Computed values

| compound | symmetry | system | theory | exothermicity of the N2 uptake reaction [eV per molecule] | N2 uptake by weight in the first reaction step [%] |
|---|---|---|---|---|---|
| Sc4Pt7Ge6 | Im-3m | - | r²SCAN | 3.71 | 1.4 |
| LaMgNi4 | F-43m | species: N2, one step: N2 | BEEF-vdW | 3.37 | 2.3 |